Simulation summary

formula, symmetry, functional, remark, result
BaCaSn2, Amm2, DFT (r2SCAN), -, cell volume V (8 atoms) 284.6 Å³
LuSi, "Cmcm, No. 63", vdW-DF2, -, cell volume V 168.8 Å³; number of atoms in the cell 8
BaSrZrTiO6, "I-4, No. 82", rigid-ion Morse (force field), doubtful, unit cell volume 268.7 Å³; number of formula units Z 2
CaScBi, "P4/nmm, No. 129", r2SCAN+rVV10, -, volume of the unit cell 170.2 Å³; number of formula units Z 2
LiPr4Sn8, "Pmm2, No. 25", DFT (r2SCAN), -, cell volume V 358.3 Å³; number of atoms in the cell 13
Ag2InGaSe4, I-42m, PET-OMat-S (machine-learned potential), -, cell volume 437.1 Å³; number of formula units Z 2
CdHOF, "Pmn2_1, No. 31", rMS-RPBEl, -, cell volume 98.04 Å³; number of formula units Z 2; volume per atom 12.25 Å³
Ag2CuIn4, "C2/m, No. 12", DFT (PBEsol), -, volume of the unit cell (14 atoms) 288.2 Å³
Ba2BiF, "C2/c, No. 15", DFT (r2SCAN), -, unit cell volume 570.1 Å³; number of formula units Z 4; volume per atom 35.63 Å³
ordered Sc0.75Al0.25N, "Cmmm, No. 65", DFT (r2SCAN), -, unit cell volume 171.5 Å³; number of atoms in the cell 16
TiSi2O6, "C222, No. 21", optB88-vdW, -, unit cell volume 283.1 Å³; number of atoms in the cell 18
Mo2CrTaN4, "P-3m1, No. 164", TM, -, volume of the unit cell (Z = 1) 78.00 Å³